{"formula": "monoclinic LiVO₂", "sg": "C2/m", "case": "at 300 kelvin", "xc": "r²SCAN+U", "median group velocity vg of the heat carriers in the direction of maximum thermal conductivity [km s⁻¹]": 3.3, "median heat-carrier lifetime in the most thermally conductive direction [ps]": 2.4}
{"formula": "ZrCuSiAs-type LaZnAsO", "sg": "P4/nmm", "case": "at 300 kelvin", "xc": "r²SCAN", "median speed of the phonons responsible for heat conduction along the hardest heat-flow direction [km s⁻¹]": 1.8, "median relaxation time τ of the heat carriers in the most thermally resistive direction [ps]": 42}
{"formula": "monoclinic Ag₂Mn₂AlS₆", "sg": "C2/m", "case": "at 300 kelvin", "xc": "r²SCAN", "median speed of the phonons responsible for heat conduction along the hardest heat-flow direction [km s⁻¹]": 1.1, "median relaxation time τ of the heat carriers in the most thermally resistive direction [ps]": 0.83}
{"formula": "trigonal Sb₂Te₃", "sg": "P3̄m1", "case": "at 300 kelvin", "xc": "r²SCAN+rVV10", "median group velocity vg of the heat carriers in the direction of maximum thermal conductivity [km s⁻¹]": 1.2, "median heat-carrier lifetime in the most thermally conductive direction [ps]": 12}
{"formula": "AgSi2BO6", "sg": "C2/c", "case": "at 600 K", "xc": "r²SCAN", "median group velocity vg of the heat carriers in the direction of maximum thermal conductivity [km s⁻¹]": 3.4, "median heat-carrier lifetime in the most thermally conductive direction [ps]": 0.47}
{"formula": "trigonal NiGa₂S₄", "sg": "P3̄m1", "case": "at 600 kelvin", "xc": "r²SCAN+rVV10", "median speed of the phonons responsible for heat conduction along the hardest heat-flow direction [km s⁻¹]": 2.3, "median relaxation time τ of the heat carriers in the most thermally resistive direction [ps]": 85}
{"formula": "rhombohedral KPrO₂", "sg": "R3̄m", "case": "at 600 kelvin", "xc": "r²SCAN", "median speed of the phonons responsible for heat conduction along the hardest heat-flow direction [km s⁻¹]": 2.1, "median relaxation time τ of the heat carriers in the most thermally resistive direction [ps]": 6.1}
{"formula": "alpha-V₂O₅", "case": "at 600 kelvin", "xc": "r²SCAN+rVV10", "median group velocity vg of the heat carriers in the direction of maximum thermal conductivity [km s⁻¹]": 3.1, "median heat-carrier lifetime in the most thermally conductive direction [ps]": 1.5}
{"formula": "monoclinic AuInS", "sg": "P2₁/c", "case": "at 300 kelvin", "xc": "r²SCAN", "median speed of the phonons responsible for heat conduction along the hardest heat-flow direction [km s⁻¹]": 0.96, "median relaxation time τ of the heat carriers in the most thermally resistive direction [ps]": 100}
{"formula": "BaSi(BO3)2", "sg": "R-3", "case": "at 600 K", "xc": "r²SCAN", "median group velocity vg of the heat carriers in the direction of maximum thermal conductivity [km s⁻¹]": 2.9, "median heat-carrier lifetime in the most thermally conductive direction [ps]": 0.71}
{"formula": "Mg2GeI6", "sg": "P-31m", "case": "at 300 K", "xc": "r²SCAN+rVV10", "median group velocity vg of the heat carriers in the direction of maximum thermal conductivity [km s⁻¹]": 1.4, "median heat-carrier lifetime in the most thermally conductive direction [ps]": 9.9}
{"formula": "rhombohedral KLuS₂", "sg": "R3̄m", "case": "at 300 kelvin", "xc": "r²SCAN", "median group velocity vg of the heat carriers in the direction of maximum thermal conductivity [km s⁻¹]": 1.6, "median heat-carrier lifetime in the most thermally conductive direction [ps]": 12}